DFT results

* CsPbPO4 [Pnma]: r²SCAN highest longitudinal-optic (LO) polar mode frequency 1087 cm^-1
* AuPO4 [No. 82]: PET-MAD-S 1.6 (machine-learned potential) wavenumber of the lowest-lying optical phonon at the Brillouin zone centre (negative if imaginary) 180.4 cm^-1, orientation-averaged phonon thermal conductivity at 300 K 24.12 W m⁻¹ K⁻¹, 300 K lattice thermal conductivity (LTC) transverse to the c axis 32.54 W m⁻¹ K⁻¹, lattice contribution to the c-axis thermal conductivity at 300 K 7.261 W m⁻¹ K⁻¹, orientation-averaged phonon thermal conductivity at 300 K for isotopically pure material 24.12 W m⁻¹ K⁻¹
* gadolinium silicide (Gd5Si3) [No. 193]: HSE06 a-axis lattice constant 8.619 angstrom, c-axis length 6.378 angstrom; vs measured: a = 8.51 Å
* Mn2PtAu4 [C2/m]: r²SCAN density of states at the Fermi level 0.31 per eV per atom